crystal	space group	theory	remark	result
CsBaRhF6	F-43m	r2SCAN meta-GGA	-	E_above_hull 29 meV per atom; E<sub>coh</sub> per atom 4.41 eV atom⁻¹; crystal density 5.36 g/cc
Rb2Sr(SeO4)2	R-3m	r2SCAN meta-GGA	has imaginary modes; without LO-TO splitting	maximum zone-center phonon frequency (no LO-TO splitting) 906 cm-1